compound, space group, method, r²SCAN orientation-averaged coefficient of linear thermal expansion at 300 K [10⁻⁶/K], average Grüneisen parameter at 300 K (r2SCAN), thermal pressure coefficient αK_T at 300 K calculated with r²SCAN [MPa/K], linear thermal expansion coefficient along the a axis at 300 K (r2SCAN) [10⁻⁶/K], r2SCAN b-axis CTE at 300 K [10⁻⁶/K], thermal expansion coefficient along the c axis at 300 K calculated with r2SCAN [10⁻⁶/K]
F2 O2 Te1, #14, "r²SCAN+rVV10, quasi-harmonic to first order", 17.3, 0.66, 1.63, 34.8, 14.1, 5.4